DFT results

AgMg2AlTe4 (I-42m) by AMSET without the carriers' screening of phonons (r²SCAN's bands fitted to HSE06's, with spin-orbit coupling) → polar optical phonon (POP) fraction of intrinsic hole scattering at 300 K 94 %, thermoelectric power factor (PF) anisotropy ratio, best/worst axis, with hole doping optimized for the best axis (AMSET, T = 300 K) 1.2, peak thermoelectric power factor (PF) for holes along the most favorable axis calculated with AMSET at 300 K 7.1 μW/(cm K²), AMSET electrical conductivity at 300 K for a hole concentration of 10¹⁹ cm⁻³ 39 S/cm, μh (p = 10¹⁹ cm⁻³, 300 K, AMSET) 24 cm²/(V s)